{"formula": "MnP-type PdSi", "sg": "Pnma", "case": "(012) surface", "xc": "DFT-r2SCAN", "specific surface energy [J m⁻²]": 1.2}
{"formula": "CaF2", "sg": "Fm-3m", "case": "(331) surface", "xc": "DFT-r2SCAN", "specific surface energy [J m⁻²]": 0.7, "measured": "CaF2 (fluorite, Fm-3m): surface energy = 0.45 J/m² (controlled cleavage)"}
{"formula": "cubic SrFeO3 (110) surface", "xc": "DFT-r2SCAN", "specific surface energy [J m⁻²]": 1.0}
{"formula": "cubic LiRh2Al intermetallic", "sg": "Fm-3m", "case": "(210)-oriented surface", "xc": "DFT-r2SCAN", "specific surface energy [J m⁻²]": 2.0}
{"formula": "monoclinic Sr2Y4Cu2Fe2O13 (310) surface", "sg": "C2/c", "xc": "r2SCAN+U", "specific surface energy [J m⁻²]": 1.2}
{"formula": "Sr6CaBi2F10", "sg": "I4/mmm", "case": "(105) surface", "xc": "DFT-r2SCAN", "specific surface energy [J m⁻²]": 0.5}
{"formula": "BaSi2O4(OH)2·2H2O", "sg": "P21/c", "case": "(010) surface, ending in H (out of O2H) over H, OH, O, H, SiOH, 2 O (out of O2H) and BaO", "xc": "DFT-r2SCAN", "specific surface energy [J m⁻²]": 0.3}
{"formula": "orthorhombic AgSbTe (010) surface", "sg": "Pnma", "xc": "r2SCAN+rVV10", "remark": "perhaps lowered by a distortion", "specific surface energy [J m⁻²]": 0.4}
{"formula": "tetragonal CaLaBi6 intermetallic", "sg": "P4/mmm", "case": "(112)-oriented surface, terminated by CaLaBi6 over CaLaBi6", "xc": "r2SCAN+rVV10", "specific surface energy [J m⁻²]": 0.6}
{"formula": "trigonal Ca3Zn2S5 (calcium zinc sulfide)", "sg": "P3m1", "case": "(10-12)-oriented surface", "xc": "DFT-r2SCAN", "remark": "may be polar", "specific surface energy [J m⁻²]": 0.4}
{"formula": "orthorhombic ScSi (scandium silicide)", "sg": "Pnma", "case": "(210)-oriented surface, terminated by Si over Sc", "xc": "DFT-r2SCAN", "specific surface energy [J m⁻²]": 1.3}
{"formula": "hexagonal Ti4GeN3 (20-23) surface", "sg": "P63/mmc", "xc": "DFT-r2SCAN", "specific surface energy [J m⁻²]": 1.9}